CaMnGe2O7 (space group C2) | r2SCAN+U | 46 component of the elastic stiffness tensor in Voigt notation 15.2 GPa
monoclinic TiZn₂Al₅ (space group C2/m, No. 12) | HSE06 | E_form -0.17 eV per atom
CaCuAs (space group P63/mmc), Li on Ca's site, in the growth that favours it most | r2SCAN with HSE06 band edges (remark: Its formation energy is below zero at every Fermi level, so either the crystal takes up this defect in bulk, or a competing phase that would limit it isn't listed) | formation energy in the 0 charge state with the Fermi level at the valence band maximum -0.13 eV | formation energy in the -1 charge state with the Fermi level at the valence band maximum -0.12 eV
monoclinic Ag₂TeSe (space group Cm, No. 8), holes | HSE06 with spin–orbit coupling | 600 K Seebeck coefficient when doped to 1e+18 carriers per cubic centimeter -20 μV/K | 600 K Seebeck coefficient when doped to 1e+19 carriers per cubic centimeter -20 μV/K | 600 K Seebeck coefficient when doped to 1e+20 carriers per cubic centimeter -19 μV/K | 600 K Seebeck coefficient when doped to 1e+21 carriers per cubic centimeter 17 μV/K
AgAu2Sn6 (space group C2/m) | r²SCAN | Au–Sn nearest-neighbor distance 2.83 Å | Ag–Sn nearest-neighbor distance 2.92 Å
rhombohedral Be₂SeS (space group R3m, No. 160) | HSE06 | calculated E_g 3.44 eV
Sr5AuZn2 (space group I4/mcm) | r²SCAN | 450 nm reflectance 63 % | 550 nm reflectance 66 % | 633 nm reflectance 65 % | 650 nm reflectance 65 %
GaAs/In0.5Ga0.5As on In0.1875Ga0.8125As(001) | HSE06 with spin–orbit coupling | E_c(In₀.₅Ga₀.₅As) - E_c(GaAs) -0.295 eV | E_v(GaAs) - E_v(In₀.₅Ga₀.₅As) -0.0627 eV | calculated band gap E_g of GaAs 1.10 eV | calculated band gap E_g of In₀.₅Ga₀.₅As 0.742 eV
tetragonal Zn₂GeSiAs₄ (space group I4̄, No. 82), holes | r2SCAN with spin–orbit coupling (remark: The undoped crystal's own electrons and holes change the coefficient by 10 μV/K or more up to 10¹⁸ per cm³ at 900 K, and the second set's often at heavier doping and lower temperature too. Those values hang on the gap, and on giving electrons and holes the same relaxation time. r2SCAN usually makes a gap too narrow. HSE06 gives these bands a gap of 1.34 eV) | 900 K Seebeck coefficient when doped to 1e+18 carriers per cubic centimeter 588 μV/K | 900 K Seebeck coefficient when doped to 1e+19 carriers per cubic centimeter 441 μV/K | 900 K Seebeck coefficient when doped to 1e+20 carriers per cubic centimeter 255 μV/K | 900 K Seebeck coefficient when doped to 1e+21 carriers per cubic centimeter 113 μV/K
hexagonal Hf₆IrTe₂ (space group P6̄2m, No. 189) | r²SCAN | 5d-projected local density of states at the Fermi level per eV per hafnium atom 0.65 | 5d-projected local density of states at the Fermi level per eV per iridium atom 0.23 | 5s-projected local density of states at the Fermi level per eV per tellurium atom 0.012 | 5p-projected local density of states at the Fermi level per eV per tellurium atom 0.040
TaNSe (space group R-3m) | r2SCAN+rVV10 | mean phonon frequency ⟨ω⟩ for Ta atoms 159 cm⁻¹ | mean phonon frequency ⟨ω⟩ for N atoms 557 cm⁻¹ | mean phonon frequency ⟨ω⟩ for Se atoms 172 cm⁻¹
triclinic C₁₁H₁₆N₃O₈P (space group P1̄, No. 2) | r2SCAN+rVV10 | O 2p orbital occupancy per atom 4.5 | VBM-referenced center of mass of the occupied O 2p partial DOS -3.39 eV | N 2p orbital occupancy per atom 1.9 | VBM-referenced center of mass of the occupied N 2p partial DOS -7.80 eV
orthorhombic Ti₃NbIr₂ (space group Cmmm, No. 65) | r²SCAN | Re ε_r at 633 nm wavelength -6.3 | imaginary part of the dielectric function at 633 nm 41
orthorhombic Zr₃Zn₃Ga₂ (space group Cmcm, No. 63) | r²SCAN | electronic DOS at the Fermi energy 0.57 per eV per atom
orthorhombic Pt₅Pd (space group Cmmm, No. 65), sheared by +3% between the [001] and [100] axes | r²SCAN | D(E) averaged from about 0.2 eV below to about 0.2 eV above E_F 1.684 states/eV per atom | energy relative to the unstrained structure 2.886 meV per atom | stress in shear 2.104 GPa
tetragonal Ba₂CdS₂I₂ (space group I4/mmm, No. 139) | r2SCAN+rVV10 | m_e* in the ab plane 0.29 m0 | effective mass of electrons along the crystallographic c axis 0.59 m0